DFT results

crystal  space group  theory  result
cubic BaTiO3  Pm-3m  LDA+U  volume of the unit cell (5 atoms) 62.58 Å³
LuMgO2F  P63/mmc, hexagonal  hybrid DFT (HSE06)  volume of the unit cell 125.0 Å³; number of atoms in the cell 10
NaLi2S3  Amm2, orthorhombic  MACE-MPA-0 (machine-learned potential)  cell volume V (24 atoms) 468.6 Å³
ZnB2C8N8  P-3m1, trigonal  rev-vdW-DF2  volume of the unit cell 287.5 Å³; number of atoms in the cell 19; volume per atom 15.13 Å³